HSE06+SOC run on tetragonal ordered BeSe₀.₅S₀.₅ in P4̄m2, n-type carriers finished: maximum power factor divided by relaxation time at room temperature with a Seebeck coefficient magnitude of at least 100 μV/K = 2.5 ×10¹⁰ W/(m K² s), maximum power factor divided by relaxation time at 600 K with a Seebeck coefficient magnitude of at least 100 μV/K = 11 ×10¹⁰ W/(m K² s), maximum power factor divided by relaxation time at 900 K with a Seebeck coefficient magnitude of at least 100 μV/K = 26 ×10¹⁰ W/(m K² s)